DFT results

| Compound | Space group | Functional | Cell volume (Z = 4) [Å³] |
|---|---|---|---|
| YSnGe | Cmcm | r2SCAN | 286.6 |
| MgInAlO$_{4}$ | P4$_{1}$22 | r2SCAN | 308.6 |